Au1 In1 Pd4 (No. 2) | GGA-PBEsol | volume of the conventional unit cell: 93.91 Å³ | number of atoms in the cell: 6 | volume per atom: 15.65 Å³
N1 Ti8 (No. 225) | r2SCAN meta-GGA | volume of the conventional unit cell (Z = 4): 564.8 Å³
Y2Sc3N5 (C2/m) | GGA-PBE | unit cell volume: 255.0 Å³ | number of formula units Z: 2
Au1 Si3 Sr1 (No. 107) | PET-OMAD-S (machine-learned potential) | cell volume V (10 atoms): 190.0 Å³ | volume per atom: 19.00 Å³
Fe3AlSi2 (P4/mmm) | r2SCAN meta-GGA | unit-cell volume (Z = 2): 129.6 Å³
Am1 Cu3 S3 (No. 162) | r2SCAN meta-GGA | volume of the conventional unit cell (Z = 2): 252.6 Å³
As8 Ga1 In7 (No. 25) | MS2 | cell volume V: 441.7 Å³ | number of formula units Z: 1
Tb (No. 194) | optB86b-vdW | cell volume V (6 atoms): 183.2 Å³ | volume per atom: 30.54 Å³